First-principles data

1. Zn(IO3)2 (P21): r²SCAN+U V/N 14.9 Å^3/atom